Computed values

* BaMgBiH (P3m1): r2SCAN+rVV10 bulk over shear modulus 1.40, longitudinal sound speed 3.40 km/s, transverse sound speed 2.06 km/s, mean sound speed 2.27 km/s, Debye temperature 227 K, minimum lattice thermal conductivity 0.47 W/(m K)
* TiWAl6 intermetallic (P4/mmm, no. 123): r2SCAN (remark: metallic, and in good metals electrons carry most of the heat) bulk over shear modulus 1.29, longitudinal sound speed 7.19 km/s, transverse sound speed 4.43 km/s, mean sound speed 4.89 km/s, Debye temperature 589 K, minimum lattice thermal conductivity 1.5 W/(m K)
* CaCr4(PO4)4 (P1, no. 1): r2SCAN+U bulk over shear modulus 1.63, longitudinal sound speed 6.28 km/s, transverse sound speed 3.65 km/s, mean sound speed 4.05 km/s, Debye temperature 523 K, minimum lattice thermal conductivity 1.4 W/(m K)
* Ti2AuZn2 intermetallic (P4/mbm, no. 127): r2SCAN (remark: metallic, and in good metals electrons carry most of the heat) bulk over shear modulus 1.80, longitudinal sound speed 4.95 km/s, transverse sound speed 2.79 km/s, mean sound speed 3.11 km/s, Debye temperature 369 K, minimum lattice thermal conductivity 0.93 W/(m K)
* zinc chromium oxide ZnCr2O6 (C2/m, no. 12): r2SCAN+U bulk over shear modulus 2.12, longitudinal sound speed 4.68 km/s, transverse sound speed 2.52 km/s, mean sound speed 2.81 km/s, Debye temperature 362 K, minimum lattice thermal conductivity 1.0 W/(m K)
* Rh6Zn5Al intermetallic (Cmmm, no. 65): r2SCAN (remark: metallic, and in good metals electrons carry most of the heat) bulk over shear modulus 2.18, longitudinal sound speed 5.63 km/s, transverse sound speed 3.01 km/s, mean sound speed 3.36 km/s, Debye temperature 422 K, minimum lattice thermal conductivity 1.2 W/(m K)
* MnScInS3 (Cmcm): r2SCAN bulk over shear modulus 1.36, longitudinal sound speed 3.71 km/s, transverse sound speed 2.26 km/s, mean sound speed 2.50 km/s, Debye temperature 265 K, minimum lattice thermal conductivity 0.58 W/(m K)
* calcium manganese telluride CaMnTe2 (P-3m1, no. 164): r2SCAN+rVV10 bulk over shear modulus 1.78, longitudinal sound speed 4.05 km/s, transverse sound speed 2.29 km/s, mean sound speed 2.55 km/s, Debye temperature 250 K, minimum lattice thermal conductivity 0.52 W/(m K)
* rock-salt CsF (Fm-3m): r2SCAN bulk over shear modulus 2.43, longitudinal sound speed 2.94 km/s, transverse sound speed 1.52 km/s, mean sound speed 1.70 km/s, Debye temperature 168 K, minimum lattice thermal conductivity 0.37 W/(m K); vs lab value: Debye temperature = 245 K
* Fe3Ga intermetallic (Immm, no. 71): r2SCAN (remark: metallic, and in good metals electrons carry most of the heat) bulk over shear modulus 2.63, longitudinal sound speed 5.44 km/s, transverse sound speed 2.73 km/s, mean sound speed 3.06 km/s, Debye temperature 396 K, minimum lattice thermal conductivity 1.1 W/(m K)
* NbRu6Al5 intermetallic (Cmmm, no. 65): r2SCAN (remark: metallic, and in good metals electrons carry most of the heat) bulk over shear modulus 1.95, longitudinal sound speed 6.76 km/s, transverse sound speed 3.73 km/s, mean sound speed 4.16 km/s, Debye temperature 517 K, minimum lattice thermal conductivity 1.4 W/(m K)
* Tb4Ir7Ge6 (Im-3m): r2SCAN (remark: metallic, and in good metals electrons carry most of the heat) bulk over shear modulus 1.65, longitudinal sound speed 4.76 km/s, transverse sound speed 2.76 km/s, mean sound speed 3.06 km/s, Debye temperature 353 K, minimum lattice thermal conductivity 0.86 W/(m K)
* quadruple perovskite BiCu3Cr4O12 (Im-3, no. 204): r2SCAN+U bulk over shear modulus 1.90, longitudinal sound speed 7.49 km/s, transverse sound speed 4.16 km/s, mean sound speed 4.64 km/s, Debye temperature 646 K, minimum lattice thermal conductivity 1.9 W/(m K)
* Sc2MgPt3 intermetallic (P4/mmm, no. 123): r2SCAN (remark: metallic, and in good metals electrons carry most of the heat) bulk over shear modulus 3.59, longitudinal sound speed 4.12 km/s, transverse sound speed 1.86 km/s, mean sound speed 2.09 km/s, Debye temperature 242 K, minimum lattice thermal conductivity 0.66 W/(m K)
* barium calcium ruthenium oxide Ba2CaRuO6 (Fm-3m, no. 225): r2SCAN (remark: metallic, and in good metals electrons carry most of the heat) bulk over shear modulus 2.04, longitudinal sound speed 5.89 km/s, transverse sound speed 3.21 km/s, mean sound speed 3.58 km/s, Debye temperature 437 K, minimum lattice thermal conductivity 1.1 W/(m K)
* Ta5NbRu6 intermetallic (Immm, no. 71): r2SCAN (remark: metallic, and in good metals electrons carry most of the heat) bulk over shear modulus 2.80, longitudinal sound speed 5.26 km/s, transverse sound speed 2.59 km/s, mean sound speed 2.91 km/s, Debye temperature 345 K, minimum lattice thermal conductivity 0.92 W/(m K)
* In2SiSeS2 (P-1, no. 2): r2SCAN+rVV10 bulk over shear modulus 2.04, longitudinal sound speed 2.74 km/s, transverse sound speed 1.49 km/s, mean sound speed 1.67 km/s, Debye temperature 168 K, minimum lattice thermal conductivity 0.36 W/(m K)
* BaTi2As2O (P4/mmm, no. 123): r2SCAN (remark: metallic, and in good metals electrons carry most of the heat) bulk over shear modulus 1.93, longitudinal sound speed 4.98 km/s, transverse sound speed 2.76 km/s, mean sound speed 3.07 km/s, Debye temperature 336 K, minimum lattice thermal conductivity 0.79 W/(m K)
* tellurium hexafluoride (Pnma, no. 62): r2SCAN+rVV10 bulk over shear modulus 1.49, longitudinal sound speed 2.50 km/s, transverse sound speed 1.49 km/s, mean sound speed 1.65 km/s, Debye temperature 205 K, minimum lattice thermal conductivity 0.53 W/(m K)
* C3H5N5O (P21/c, no. 14): r2SCAN+rVV10 bulk over shear modulus 2.16, longitudinal sound speed 4.73 km/s, transverse sound speed 2.53 km/s, mean sound speed 2.83 km/s, Debye temperature 405 K, minimum lattice thermal conductivity 1.3 W/(m K)
* zirconium telluride Zr7Te (Fm-3m, no. 225): r2SCAN (remark: metallic, and in good metals electrons carry most of the heat) bulk over shear modulus 2.69, longitudinal sound speed 4.52 km/s, transverse sound speed 2.25 km/s, mean sound speed 2.53 km/s, Debye temperature 266 K, minimum lattice thermal conductivity 0.63 W/(m K)
* hafnium tantalum nitride Hf2TaN4 (Fd-3m, no. 227): r2SCAN (remark: metallic, and in good metals electrons carry most of the heat) bulk over shear modulus 2.29, longitudinal sound speed 5.96 km/s, transverse sound speed 3.14 km/s, mean sound speed 3.51 km/s, Debye temperature 447 K, minimum lattice thermal conductivity 1.2 W/(m K)
* ordered YPt2In0.5Al0.5 (P-3m1, no. 164): r2SCAN (remark: metallic, and in good metals electrons carry most of the heat) bulk over shear modulus 3.17, longitudinal sound speed 4.07 km/s, transverse sound speed 1.92 km/s, mean sound speed 2.16 km/s, Debye temperature 239 K, minimum lattice thermal conductivity 0.61 W/(m K)
* BaCoGa3 intermetallic (Pm-3m, no. 221): r2SCAN (remark: metallic, and in good metals electrons carry most of the heat) bulk over shear modulus 1.45, longitudinal sound speed 4.53 km/s, transverse sound speed 2.71 km/s, mean sound speed 3.00 km/s, Debye temperature 327 K, minimum lattice thermal conductivity 0.74 W/(m K)
* Ca2BiO2(AsO4) (Cmc21): r2SCAN bulk over shear modulus 2.20, longitudinal sound speed 4.68 km/s, transverse sound speed 2.49 km/s, mean sound speed 2.78 km/s, Debye temperature 338 K, minimum lattice thermal conductivity 0.90 W/(m K)
* barium bismuth iron oxide Ba3BiFe2O9 (P-3m1, no. 164): r2SCAN+U (remark: metallic, and in good metals electrons carry most of the heat) bulk over shear modulus 1.70, longitudinal sound speed 5.97 km/s, transverse sound speed 3.43 km/s, mean sound speed 3.81 km/s, Debye temperature 476 K, minimum lattice thermal conductivity 1.3 W/(m K)
* FePdGa2 intermetallic (P4/mmm, no. 123): r2SCAN (remark: metallic, and in good metals electrons carry most of the heat) bulk over shear modulus 2.26, longitudinal sound speed 4.86 km/s, transverse sound speed 2.57 km/s, mean sound speed 2.87 km/s, Debye temperature 359 K, minimum lattice thermal conductivity 0.98 W/(m K)
* Hf2FePd intermetallic (P4/mmm, no. 123): r2SCAN (remark: metallic, and in good metals electrons carry most of the heat) bulk over shear modulus 2.80, longitudinal sound speed 4.22 km/s, transverse sound speed 2.08 km/s, mean sound speed 2.33 km/s, Debye temperature 270 K, minimum lattice thermal conductivity 0.71 W/(m K)
* hafnium vanadium silicide Hf5VSi4 (P4/m, no. 83): r2SCAN (remark: metallic, and in good metals electrons carry most of the heat) bulk over shear modulus 1.37, longitudinal sound speed 5.42 km/s, transverse sound speed 3.29 km/s, mean sound speed 3.64 km/s, Debye temperature 419 K, minimum lattice thermal conductivity 1.0 W/(m K)
* InSnAsSe (P3m1): r2SCAN+rVV10 bulk over shear modulus 1.65, longitudinal sound speed 3.15 km/s, transverse sound speed 1.82 km/s, mean sound speed 2.02 km/s, Debye temperature 196 K, minimum lattice thermal conductivity 0.40 W/(m K)
* strontium rhodium silicide Sr2Rh2Si (C2/c, no. 15): r2SCAN (remark: metallic, and in good metals electrons carry most of the heat) bulk over shear modulus 2.53, longitudinal sound speed 3.89 km/s, transverse sound speed 1.98 km/s, mean sound speed 2.22 km/s, Debye temperature 234 K, minimum lattice thermal conductivity 0.55 W/(m K)
* lithium calcium silicide LiCa2Si3 (Pnnm, no. 58): r2SCAN (remark: metallic, and in good metals electrons carry most of the heat) bulk over shear modulus 1.34, longitudinal sound speed 6.88 km/s, transverse sound speed 4.21 km/s, mean sound speed 4.65 km/s, Debye temperature 498 K, minimum lattice thermal conductivity 1.1 W/(m K)